{"compound": "K3GdSb2O6", "space_group": "P-3m1", "method": "DFT-r2SCAN", "size of the spin moment per gadolinium atom with spin-orbit interaction included [μB]": 6.83, "net spin moment with SOC [μB per formula unit]": 6.97}
{"compound": "CuZn (110) on a baddeleyite-structured HfO2 (−111) substrate", "method": "r2SCAN+rVV10", "remark": "this method failed a lab check: a work of adhesion's change between two substrates", "work of separation (WoS) [J/m2]": 0.95, "work of adhesion (lesser of the work of separation and twice the metal surface energy) [J/m2]": 0.95, "equilibrium contact angle [deg]": 114}
{"compound": "monoclinic KAlF4", "space_group": "No. 11", "method": "DFT-r2SCAN", "shear modulus [GPa]": 25.8, "E-modulus [GPa]": 65.2, "Poisson's ratio ν": 0.26, "density [g/cm³]": 2.89, "bulk modulus B [GPa]": 45.6, "universal anisotropy": 5.3}
{"compound": "orthorhombic Ba2ReO5", "space_group": "No. 62", "system": "(001)-oriented surface, top layer Ba, then O", "method": "DFT-r2SCAN", "remark": "The ionisation energy lies outside the usual range, so it may be wrong", "mean tensile surface stress (τ11 + τ22)/2 [N/m]": 0.2}